formula & symmetry & case & theory & remark & result \\
\hline
NiTeF$_{2}$ & R$\bar{3}$m & - & r2SCAN+U+rVV10 & - & unscreened Drude plasma frequency ħω_p 6.51 eV; smallest principal Drude plasma energy ħω_p 0.03 eV; energy of the lowest plasmon mode 4.77 eV; interband transition threshold 2.07 eV; photon-energy span of the clear window above the plasmon 0.45 eV; localized surface plasmon resonance quality factor −ε$_{1}$/ε$_{2}$ at 633 nm 6.7 \\
Ba$_{2}$Pd$_{4}$In$_{3}$Bi & P$\bar{4}$m2 & - & DFT (r2SCAN) & - & magnitude of the Bi quadrupole coupling constant 318 MHz; maximum bismuth nuclear quadrupole resonance (NQR) frequency 53.0 MHz \\
Ba$_{3}$AgSb$_{2}$O$_{9}$ & P$\bar{3}$m1 & - & DFT (r2SCAN) & - & plasma frequency ω$_{p}$ 1.18 eV; rms electron group velocity at E$_{F}$ 3.12 ×10⁵ m/s; product of resistivity and mean free path 111 ×10⁻¹⁶ Ω m²; lowest Drude plasma frequency 0.18 eV; ħω_p (max) 1.44 eV; resistivity–mean free path product along the best axis 74.9 ×10⁻¹⁶ Ω m² \\
SrCm2O4 & Cmcm & - & DFT (r2SCAN) & - & electron DOS effective mass 0.89 m₀; effective conduction band density of states (300 K) 2.1e+19 per cm³; gap to the next-higher conduction band in the same spin channel 0.15 eV; hole effective mass 8.1 m₀; m*$_{DOS}$,h 10 m₀; effective density of states for holes at room temperature 8.5e+20 per cm³ \\
Sc$_{2}$Ni$_{2}$Bi & P4/mbm & - & DFT (r2SCAN) & - & average interband ε₂ between 800 and 2500 nm 29 \\
Ag2Cu2O3 & I41/amd & - & DFT (r2SCAN) & without LO-TO splitting & top zone-centre optical mode 640 cm-1 \\
AgCuIn2Sn2S8 & Imm2 & electrons & HSE06 with spin–orbit coupling & - & maximum S²σ/τ at room temperature for abs(S) ≥ 100 μV/K 1.8 ×10¹⁰ W/(m K² s); maximum S²σ/τ at 600 K for abs(S) ≥ 100 μV/K 12 ×10¹⁰ W/(m K² s) \\
CaAuSi(001) surface & Imm2 & outermost layer Ca, subsurface 2 Au and, on the other side, outermost layer Ca, subsurface 2 Si & DFT (r2SCAN) & - & average surface energy 1.15 J/m²; average of the principal surface stresses (mean of both faces, tension positive) 1.2 N/m \\
Sn (100) bonded to rhenium diboride-type ReB$_{2}$ (11$\bar{2}$0) & - & - & r2SCAN+rVV10 & - & separation work 2.52 J/m²; metal–substrate work of adhesion W$_{a}$ (not exceeding 2σ_metal) 1.19 J/m²; Young–Dupré contact angle 0 °; interfacial distance 2.12 Å \\
CaPd(PO$_{4}$)$_{2}$ & P$\bar{3}$ & - & DFT (r2SCAN) & - & E above hull 61 meV per atom; cohesive energy (E$_{coh}$) 5.07 eV atom⁻¹; mass density 4.07 g/cm3 \\
Ruddlesden-Popper Ba$_{2}$ZrO$_{4}$ & - & aluminum substitutional on zirconium (AlZr) & r2SCAN with HSE06 band edges & further charges may be stable & no. of unpaired e⁻ (charge 0) 1; no. of unpaired e⁻ (charge -1) 0.00 \\
Pd$_{6}$AlSn & P4/mmm & - & DFT (r2SCAN) & - & nearest-neighbour Pd–Al distance 2.73 Å; Pd–Pd nearest-neighbor distance 2.73 Å; nearest-neighbour Pd–Sn distance 2.79 Å \\
β-LiGaO$_{2}$ & - & wavelength: 193, thickness: 1200, diameter: 40, bias: 3, gap: HSE06, bands: semilocal & AMSET (on r2SCAN's bands) & - & μ$_{n}$ (photodiode) 125.7 cm²/Vs; hole drift mobility in the photodiode 10.9 cm²/Vs \\
K$_{4}$NaF$_{5}$ & R$\bar{3}$m & - & r2SCAN with spin–orbit coupling & - & spin splitting of the valence band 0.00 meV; spin-splitting parameter α of the valence band 0.00 eV Å; CB spin splitting 0.00 meV; linear spin-splitting coefficient of the conduction band 0.00 eV Å \\
K$_{3}$BiSe$_{4}$ & Cmmm & - & DFT (r2SCAN) & - & lowest zone-centre optic mode frequency (negative when imaginary) 36.60 cm-1 \\
LaAgCdP2 & P3m1 & - & DFT-LDA & - & hole effective mass (harmonic mean over directions) 0.171 m₀ \\